Q: What does vdW-DF2 give for ScGaO$_{3}$ (P6$_{3}$/mmc)?
A: The volume of the unit cell (10 atoms) is 119.9 Å³.

Q: What does r2SCAN+rVV10 give for LiInBr$_{4}$ (C2/m)?
A: The volume of the unit cell (12 atoms) is 326.6 Å³.

Q: What does HSE give for Ba$_{3}$SrO$_{4}$ (Cmmm)?
A: The volume of the unit cell is 322.4 Å³ and the number of formula units Z is 2.

Q: What does r2SCAN+rVV10 give for Na$_{2}$CaTiS$_{4}$ (C2)?
A: The volume of the unit cell (16 atoms) is 325.3 Å³.

Q: What does GGA-PBE give for ZrTi3O8 (P1)?
A: The volume of the unit cell is 149.5 Å³ and the number of formula units Z is 1.

Task: estimate the r²SCAN result for Co6AlGe (P4/mmm).
Answer: volume of the unit cell 90.40 Å³ and number of atoms in the cell 8

Task: estimate the PET-OMAD-S (machine-learned potential) result for zinc-blende SnC (F-43m).
Answer: volume of the unit cell 127.5 Å³ and number of formula units Z 4

Q: What does PET-OMAD-S (machine-learned potential) give for AsO$_{2}$ (I4$_{1}$/amd)?
A: The volume of the unit cell is 148.9 Å³ and the number of atoms in the cell is 12.